DFT results

Within PBEsol, Mn2IrNi3Ga2 (space group P-4m2) (remark: doubtful: it relaxed to a cell whose proportions differ from the given one's by over 8%) is found to have a unit cell volume of 98.03 Å³ and a number of atoms in the cell of 8.

TiW2Ga (space group P4/mmm) was studied in r2SCAN, where its unit cell volume equals 62.05 Å³, its number of atoms in the cell equals 4 and its volume per atom equals 15.51 Å³.